Calculated properties

Calculations on delafossite CuTaN2 (01-18) (R-3m, No. 166) (terminated by N over CuTa) with r2SCAN meta-GGA yield a γ_surf of 1.38 J/m^2.

Calculations on Ta4NiP (101) (P4/mcc, No. 124) (7.6 Å thick layer) with r2SCAN meta-GGA yield a γ_surf of 2.65 J/m^2.

Calculations on CaCu2Al (11-20) (R3m, No. 160) (10.4 Å thick layer) with MS-PBEl (remark: doubtful: it includes the strain energy of another functional's geometry) yield a γ_surf of 1.11 J/m^2.

With PET-MAD-S 1.6 (machine-learned potential), we obtain for the (100) surface of CaRhAsF (P4/nmm) (10.0 Å film) a γ_surf of 0.95 J/m^2.

With r²SCAN+rVV10, we obtain for ZnInAsTe (012) (I2_12_12_1, No. 24) a γ_surf of 0.58 J/m^2.

With r2SCAN meta-GGA, we obtain for the (001) surface of CuCdAlTe3 (I-42d) a γ_surf of 0.44 J/m^2.

With r2SCAN meta-GGA, we obtain for UPd2Al3 (21-30) (P6/mmm, No. 191) a γ_surf of 1.66 J/m^2.

Calculations on BaPt (10-12) (P6_3/mmc, No. 194) with r²SCAN+rVV10 yield a γ_surf of 0.87 J/m^2.

Calculations on the (110) surface of Hf3Cu (P4/mmm) (4.4 Å film) with PET-OMat-S (machine-learned potential) yield a γ_surf of 1.56 J/m^2.

With r²SCAN+rVV10, we obtain for Bi2O2Se (001) (I4/mmm, No. 139) a γ_surf of 0.67 J/m^2.

With r2SCAN meta-GGA, we obtain for Cu2GeS3 (101) (Imm2, No. 44) a γ_surf of 0.37 J/m^2.

With r²SCAN+rVV10, we obtain for kesterite Cu2ZnSiTe4 (110) a γ_surf of 0.63 J/m^2.

With HSE06 hybrid DFT, we obtain for SrCaSi (110) (F-43m, No. 216) (10.4 Å thick layer) a γ_surf of 0.65 J/m^2.

With r²SCAN+rVV10, we obtain for the (10-11) surface of nickeline (NiAs) (P63/mmc) (no spin) a γ_surf of 1.15 J/m^2.

With DFT (PBEsol), we obtain for LaSc2Ni (110) (P4/mmm, No. 123) (9.2 Å thick layer) a γ_surf of 1.06 J/m^2.

With r2SCAN meta-GGA, we obtain for BaSr3Zr4Se12 (101) (Pm, No. 6) a γ_surf of 0.38 J/m^2.

With r²SCAN+rVV10, we obtain for zinc-blende ZnPo (100) a γ_surf of 0.43 J/m^2.

Calculations on SrCuO2 (100) (Cmcm, No. 63) (5.4 Å thick layer) with r2SCAN meta-GGA yield a γ_surf of 1.18 J/m^2.

Calculations on BaCu2O2 (001) (I4_1/amd, No. 141) with r2SCAN meta-GGA yield a γ_surf of 0.77 J/m^2.

Calculations on Mg8AlSi7As16 (112) (P-4, No. 81) with r2SCAN meta-GGA yield a γ_surf of 0.72 J/m^2.

Calculations on AgZn2BO4 (102) (I-42m, No. 121) with r²SCAN+rVV10 yield a γ_surf of 1.17 J/m^2.

With r²SCAN+rVV10, we obtain for the (11-20) surface of SnGe4Te4Se (R3m) a γ_surf of 0.47 J/m^2.

With r2SCAN meta-GGA, we obtain for Ba2Nb6O15(TeO3)2 (111) (C2/m, No. 12) (terminated by O over O, Te, O, Ba and O) a γ_surf of 0.66 J/m^2.

With SOGGA, we obtain for FeCo2 (001) (C2/m, No. 12) (7.9 Å thick layer) (remark: doubtful: it includes the strain energy of another functional's geometry) a γ_surf of 3.18 J/m^2.